DFT results

According to HSE06, AgO6V2 in C2/c, #15 has a computed direct gap E_g^dir of 1.87 eV.
According to HSE06, CeOSe in P4/nmm, #129 has a computed direct gap E_g^dir of 0.57 eV, a bandgap calculated with spin–orbit coupling (SOC) of 0.33 eV and a computed minimum direct band gap with spin-orbit coupling of 0.36 eV.